rhombohedral Ni3S2
functional: r2SCAN-L
volume of the unit cell (hexagonal axes, 15 atoms): 201.2 Å³
volume per atom: 13.41 Å³

orthorhombic V3BO (space group #63)
functional: r2SCAN meta-GGA
cell volume V (20 atoms): 203.4 Å³

tetragonal DyRuAsO (space group #129)
functional: r2SCAN meta-GGA
conventional cell volume: 129.8 Å³
number of formula units Z: 2

tetragonal TaRuN (space group #129)
functional: PET-OMat-S (machine-learned potential)
conventional cell volume (Z = 2): 73.08 Å³

tetragonal Pr6Fe13Hg (space group #140)
functional: r2SCAN meta-GGA
unit cell volume (Z = 4): 1565 Å³
volume per atom: 19.56 Å³

monoclinic AgPbInS3 (space group #8)
functional: r2SCAN meta-GGA
unit cell volume: 326.0 Å³
number of formula units Z: 2
volume per atom: 27.17 Å³

tetragonal Pb2NbRuO6 (space group #123)
functional: DFT (PBE)
volume of the unit cell: 131.7 Å³
number of atoms in the cell: 10
volume per atom: 13.17 Å³

Li2VS2 (space group P-4m2)
functional: DFT (PBE)
cell volume: 92.75 Å³
number of formula units Z: 1

rhombohedral La2LuAlS6 (space group #146)
functional: r2SCAN+SOC
volume of the unit cell (hexagonal axes, 30 atoms): 694.5 Å³

cubic HoNiSb (space group #216)
functional: DFT (PBE)
unit cell volume: 254.4 Å³
number of formula units Z: 4

tetragonal CsMnTaS4 (space group #82)
functional: r2SCAN meta-GGA
cell volume (Z = 2): 435.1 Å³

rhombohedral Hf2WGa3 (space group #166)
functional: DFT-LDA
volume of the unit cell (hexagonal axes): 294.4 Å³
number of atoms in the cell: 18

Y2N (space group R-3m)
functional: rev-vdW-DF2
cell volume (hexagonal axes, 9 atoms): 185.7 Å³

orthorhombic SnSi5C4Ge2 (space group #25)
functional: PET-OMat-S (machine-learned potential)
unit cell volume (12 atoms): 174.1 Å³

antipolar orthorhombic ZrO2
functional: MACE-MPA-0 (machine-learned potential)
conventional cell volume (24 atoms): 281.9 Å³

rhombohedral LaCeAl2O6 (space group #155)
functional: r2SCAN meta-GGA
unit cell volume (hexagonal axes): 324.9 Å³
number of atoms in the cell: 30
volume per atom: 10.83 Å³